Computed values

crystal; symmetry; method; remark; result
Rb2Ga2O(BO3)2; P21/c; r²SCAN; -; theoretical direct band gap 4.44 eV
SrCa3Hf4O12; Pm; GW (G0W0@r2SCAN); -; "theoretical direct band gap 6.78 eV; quasi-particle pole strength at the valence band top 0.78; spectral weight of the quasiparticle peak at the CBM 0.83; theoretical band gap in the presence of spin-orbit coupling 6.71 eV; theoretical Eg^dir (with SOC) 6.71 eV"
TmAl3(BO3)4; #155; HSE; 4f levels left out; theoretical direct band gap 7.70 eV
HgCdGeO4; #63; r²SCAN; -; "theoretical direct band gap 1.34 eV; theoretical band gap in the presence of spin-orbit coupling 1.25 eV"
La2GdB10O19; #5; r²SCAN; -; theoretical direct band gap 2.27 eV
Ba3WO6; #14; HSE; -; "theoretical direct band gap 4.39 eV; theoretical band gap in the presence of spin-orbit coupling 4.24 eV; theoretical Eg^dir (with SOC) 4.37 eV"
CuPtO2; Pmna; r²SCAN; -; "theoretical direct band gap 0.99 eV; theoretical band gap in the presence of spin-orbit coupling 0.64 eV"
Ba2MgHfS5; #36; r2SCAN+rVV10; -; "theoretical direct band gap 1.64 eV; theoretical band gap in the presence of spin-orbit coupling 1.52 eV"
Pb4NiS4; #215; r²SCAN; -; theoretical direct band gap 0.77 eV
Cs2Cu2NpTe4; C2/m; r2SCAN+rVV10; -; "theoretical direct band gap 0.26 eV; theoretical band gap in the presence of spin-orbit coupling 0.26 eV"
RuMo2Te4; #1; HSE; -; "theoretical direct band gap 0.70 eV; theoretical band gap in the presence of spin-orbit coupling 0.35 eV; theoretical Eg^dir (with SOC) 0.52 eV"
MgZnSe2; Cm; r2SCAN+rVV10; -; theoretical direct band gap 2.50 eV